First-principles data

InGa4AlN6 (Cm) by MACE-MPA-0 (machine-learned potential) → unit-cell volume (24 atoms) 291.3 Å³
Y₂Mn₂GaGe₃ (I4̄m2, no. 119) by DFT-r2SCAN → unit-cell volume 609.0 Å³, number of atoms in the cell 32, volume per atom 19.03 Å³
Zr₂AgAuZn₄ (Amm2, no. 38) by DFT-HSE06 → unit-cell volume (Z = 2) 276.2 Å³
MgScPtRh (F-43m) by r2SCAN+rVV10 → unit-cell volume (16 atoms) 254.5 Å³
Sr₂PbTi₃O₉ (P4/mmm, no. 123) by PET-MAD-S 1.6 (machine-learned potential) → unit-cell volume (15 atoms) 179.8 Å³
InSb (Cmcm) by PET-OMat-S (machine-learned potential) → unit-cell volume (24 atoms) 706.2 Å³, volume per atom 29.42 Å³
Pb₃Bi₂Te₆ (R3̄m, no. 166) by r2SCAN+rVV10 → unit-cell volume (hexagonal axes) 1139 Å³, number of atoms in the cell 33, volume per atom 34.52 Å³
Ba₂NbSnO₆ (P4/mmm, no. 123) by SevenNet-l3i5 (machine-learned potential) → unit-cell volume 147.8 Å³, number of formula units Z 1
L12 HfRh₃ by OFR2 → unit-cell volume 59.24 Å³, number of atoms in the cell 4
TlLa₂TaMo₂O₁₂ (P1̄, no. 2) by DFT-r2SCAN → unit-cell volume 539.3 Å³, number of atoms in the cell 36, volume per atom 14.98 Å³
Ti2CN (R-3m) by DFT-r2SCAN → unit-cell volume (hexagonal axes, 12 atoms) 117.5 Å³
Cs₂Pd₃S₄ (Fmmm, no. 69) by DFT-r2SCAN → unit-cell volume (Z = 4) 973.1 Å³
RbCuTe (P6̄m2, no. 187) by DFT-r2SCAN → unit-cell volume 93.05 Å³, number of formula units Z 1
AgFeI₄ (I4̄2m, no. 121) by r2SCAN+rVV10 → unit-cell volume 443.5 Å³, number of atoms in the cell 12
ZrTaHf6 (Amm2) by MACE-MPA-0 (machine-learned potential) (remark: doubtful: it relaxed to a cell whose proportions differ from the given one's by over 8%) → unit-cell volume (16 atoms) 353.1 Å³, volume per atom 22.07 Å³
Ba₂MgSeO₆ (Fm3̄m, no. 225) by DFT-PBEsol → unit-cell volume (40 atoms) 498.6 Å³
Hf₂MoSiC₄ (P3m1, no. 156) by PET-OMAD-S (machine-learned potential) → unit-cell volume (8 atoms) 108.4 Å³
TaNbWSi₆ (P2, no. 3) by PET-OMat-S (machine-learned potential) → unit-cell volume 129.1 Å³, number of atoms in the cell 9
BiSbS₃ (Cc, no. 9) by DFT-PBEsol → unit-cell volume (20 atoms) 481.2 Å³
Hg₂BrI (I4mm, no. 107) by DFT-PBEsol → unit-cell volume 256.7 Å³, number of atoms in the cell 8, volume per atom 32.09 Å³
PbI2 (Pnma) by WC → unit-cell volume 440.0 Å³, number of formula units Z 4, volume per atom 36.67 Å³
Ga6As5Sb (Pmm2) by PET-OMat-S+D3(BJ) (machine-learned potential) → unit-cell volume (Z = 1) 286.5 Å³
V₃Te₄ (C2/m, no. 12) by DFT (LDA) → unit-cell volume 295.2 Å³, number of formula units Z 2
InAl₂AsP₂ (P3m1, no. 156) by DFT-PBEsol → unit-cell volume (6 atoms) 136.9 Å³